First-principles data

Within r2SCAN+rVV10, C12H14Cl2 in P21/c is found to have a principal EFG component V$_{zz}$ at the Cl site of 33.1 ×10²¹ V/m², a Cl-site field-gradient asymmetry parameter of 0.15, an absolute value of the nuclear quadrupole coupling constant of chlorine of 65.4 MHz and a highest Cl NQR frequency of 32.8 MHz.
Within DFT-r2SCAN, YSc(BO$_{3}$)$_{2}$ in R$\bar{3}$, #148 is found to have a principal EFG component V$_{zz}$ at the B site of 2.75 ×10²¹ V/m², a B-site field-gradient asymmetry parameter of 0.00, an absolute value of the nuclear quadrupole coupling constant of boron of 2.69 MHz, a highest B NQR frequency of 1.35 MHz, a principal EFG component V$_{zz}$ at the O site of -5.56 ×10²¹ V/m² and an O-site field-gradient asymmetry parameter of 0.92.
Within r2SCAN+U, ZnFeSiO$_{4}$ in Cmcm, #63 is found to have a principal EFG component V$_{zz}$ at the Zn site of 7.36 ×10²¹ V/m², a Zn-site field-gradient asymmetry parameter of 0.96, an absolute value of the nuclear quadrupole coupling constant of zinc of 21.7 MHz, a highest Zn NQR frequency of 5.78 MHz, a principal EFG component V$_{zz}$ at the Fe site of 16.2 ×10²¹ V/m² and a Fe-site field-gradient asymmetry parameter of 0.49.
Ag$_{2}$HgGeSe$_{2}$S$_{2}$ in Fmm2, #42 was studied in r2SCAN+rVV10, where its principal EFG component V$_{zz}$ at the Ag site equals 5.79 ×10²¹ V/m², its Ag-site field-gradient asymmetry parameter equals 0.36 and its Ge-site field-gradient asymmetry parameter equals 0.38.
Y$_{3}$SiTe$_{2}$ in Immm, #71 was studied in r2SCAN+rVV10, where its principal EFG component V$_{zz}$ at the Si site equals 1.79 ×10²¹ V/m², its Si-site field-gradient asymmetry parameter equals 0.36, its principal EFG component V$_{zz}$ at the Te site equals -5.06 ×10²¹ V/m² and its Te-site field-gradient asymmetry parameter equals 0.52.
Within DFT-r2SCAN, Mn$_{2}$Fe in I4/mmm, #139 is found to have a principal EFG component V$_{zz}$ at the Mn site of -0.88 ×10²¹ V/m², a Mn-site field-gradient asymmetry parameter of 0.01, an absolute value of the nuclear quadrupole coupling constant of manganese of 6.99 MHz, a highest Mn NQR frequency of 2.10 MHz, a principal EFG component V$_{zz}$ at the Fe site of 2.01 ×10²¹ V/m² and a Fe-site field-gradient asymmetry parameter of 0.02.
Within r2SCAN+rVV10, Tl2PdAs2Se6 in P-3 is found to have a principal EFG component V$_{zz}$ at the Tl site of -3.94 ×10²¹ V/m², a Tl-site field-gradient asymmetry parameter of 0.00, a principal EFG component V$_{zz}$ at the As site of -15.4 ×10²¹ V/m², an As-site field-gradient asymmetry parameter of 0.00, an absolute value of the nuclear quadrupole coupling constant of arsenic of 116 MHz and a highest As NQR frequency of 58.0 MHz.
Within r2SCAN+U, Na2MgMnF6 in P21/c is found to have a principal EFG component V$_{zz}$ at the Na site of -0.69 ×10²¹ V/m², a Na-site field-gradient asymmetry parameter of 0.54, an absolute value of the nuclear quadrupole coupling constant of sodium of 1.72 MHz, a highest Na NQR frequency of 0.903 MHz, a principal EFG component V$_{zz}$ at the Mg site of 0.20 ×10²¹ V/m² and a Mg-site field-gradient asymmetry parameter of 0.50.
Pd$_{2}$Au$_{8}$Zn in C2/m, #12 was studied in DFT-r2SCAN, where its principal EFG component V$_{zz}$ at the Pd site equals -0.59 ×10²¹ V/m², its Pd-site field-gradient asymmetry parameter equals 0.04, its absolute value of the nuclear quadrupole coupling constant of palladium equals 9.37 MHz, its highest Pd NQR frequency equals 2.81 MHz, its principal EFG component V$_{zz}$ at the Zn site equals 0.34 ×10²¹ V/m² and its Zn-site field-gradient asymmetry parameter equals 0.55.
Within DFT-r2SCAN, LaNiSn in P$\bar{6}$2m, #189 is found to have a principal EFG component V$_{zz}$ at the La site of 4.77 ×10²¹ V/m², a La-site field-gradient asymmetry parameter of 0.60, an absolute value of the nuclear quadrupole coupling constant of lanthanum of 23.8 MHz, a highest La NQR frequency of 4.90 MHz, a principal EFG component V$_{zz}$ at the Sn site of 9.03 ×10²¹ V/m² and a Sn-site field-gradient asymmetry parameter of 0.02.
Within r2SCAN+U, AgZnCrF$_{6}$ in P$\bar{3}$1c, #163 is found to have a principal EFG component V$_{zz}$ at the Cr site of 0.67 ×10²¹ V/m², a Cr-site field-gradient asymmetry parameter of 0.00, an absolute value of the nuclear quadrupole coupling constant of chromium of 2.43 MHz, a highest Cr NQR frequency of 1.21 MHz, a principal EFG component V$_{zz}$ at the F site of -7.64 ×10²¹ V/m² and a F-site field-gradient asymmetry parameter of 0.68.
Within r2SCAN+U, FrNiCoF$_{6}$ in Imma, #74 is found to have a principal EFG component V$_{zz}$ at the Fr site of -3.54 ×10²¹ V/m², a Fr-site field-gradient asymmetry parameter of 0.55, a principal EFG component V$_{zz}$ at the Ni site of -3.59 ×10²¹ V/m², a Ni-site field-gradient asymmetry parameter of 0.06, an absolute value of the nuclear quadrupole coupling constant of nickel of 14.1 MHz and a highest Ni NQR frequency of 7.04 MHz.
Within DFT-r2SCAN, WCo$_{5}$Pt$_{6}$ in Cmmm, #65 is found to have a principal EFG component V$_{zz}$ at the W site of -3.32 ×10²¹ V/m².
Ta$_{2}$V$_{3}$P$_{2}$ in C2/m, #12 was studied in DFT-r2SCAN, where its principal EFG component V$_{zz}$ at the Ta site equals 13.4 ×10²¹ V/m², its Ta-site field-gradient asymmetry parameter equals 0.86, its absolute value of the nuclear quadrupole coupling constant of tantalum equals 1029 MHz, its highest Ta NQR frequency equals 203 MHz, its principal EFG component V$_{zz}$ at the P site equals 2.54 ×10²¹ V/m² and its P-site field-gradient asymmetry parameter equals 0.48.
NdPdCd$_{2}$ in Cmcm, #63 was studied in DFT-r2SCAN, where its principal EFG component V$_{zz}$ at the Pd site equals 12.9 ×10²¹ V/m², its Pd-site field-gradient asymmetry parameter equals 0.45, its absolute value of the nuclear quadrupole coupling constant of palladium equals 206 MHz, its highest Pd NQR frequency equals 59.6 MHz, its principal EFG component V$_{zz}$ at the Cd site equals -3.44 ×10²¹ V/m² and its Cd-site field-gradient asymmetry parameter equals 0.71.
Rh2InGe in Pmmn was studied in DFT-r2SCAN, where its principal EFG component V$_{zz}$ at the Rh site equals -7.77 ×10²¹ V/m², its Rh-site field-gradient asymmetry parameter equals 0.99, its principal EFG component V$_{zz}$ at the In site equals -10.5 ×10²¹ V/m², its In-site field-gradient asymmetry parameter equals 0.17, its absolute value of the nuclear quadrupole coupling constant of indium equals 196 MHz and its highest In NQR frequency equals 32.7 MHz.